Task: estimate the r2SCAN+rVV10 result for RbLiGa<sub>2</sub>Cl<sub>8</sub> (R-3, No. 148).
Answer: distance to the next valence band 0.00 eV

Task: estimate the r²SCAN result for LaCuZn (Pnma).
Answer: states at the Fermi level per eV per atom of its element (La 5d) 1.00, states at the Fermi level per eV per atom of its element (La 4f) 0.10, states at the Fermi level per eV per atom of its element (Cu 3d) 0.079 and states at the Fermi level per eV per atom of its element (Zn 3d) 0.009

Task: estimate the r2SCAN+rVV10 result for C<sub>8</sub>H<sub>4</sub>Cl<sub>2</sub>N<sub>2</sub>S<sub>2</sub> (P-1, No. 2).
Answer: electrons per atom (filled shells, C 2p) 2.6, band centre from the valence band top (filled shells, C 2p) -5.77 eV, electrons per atom (filled shells, H 1s) 0.6, band centre from the valence band top (filled shells, H 1s) -5.79 eV, electrons per atom (filled shells, N 2p) 3.4 and band centre from the valence band top (filled shells, N 2p) -4.40 eV

Q: What does r²SCAN give for HfFe4Al8 (I4/mmm)?
A: The volume is 13.9 Å³ per atom.

Task: estimate the r2SCAN+rVV10 result for C<sub>13</sub>H<sub>18</sub>N<sub>2</sub>O (P2<sub>1</sub>, No. 4).
Answer: energy of formation -0.14 eV per atom

Q: What does evGW@r2SCAN give for Zr<sub>4</sub>Pt<sub>4</sub>SnGeSi<sub>2</sub> (Pm, No. 6) (+2.4% uniaxial deformation along [001])?
A: The calculated smallest direct gap is 1.503 eV.

Q: What does r2SCAN+U give for CoMn<sub>2</sub>O<sub>4</sub> (I4<sub>1</sub>/amd, No. 141)?
A: The rms displacement at 298 K (Co, c) is 0.074 Å, the rms displacement at 298 K (Co, perpendicular to c) is 0.072 Å, the rms displacement at 298 K (Mn, c) is 0.076 Å, the rms displacement at 298 K (Mn, perpendicular to c) is 0.062 Å, the rms displacement at 298 K (O, c) is 0.084 Å and the rms displacement at 298 K (O, perpendicular to c) is 0.071 Å.

Task: estimate the r²SCAN result for Li<sub>3</sub>Rh<sub>2</sub>Al<sub>4</sub> (P-3m1, No. 164).
Answer: resistivity times mean free path along worst axis 12.4 ×10⁻¹⁶ Ω m²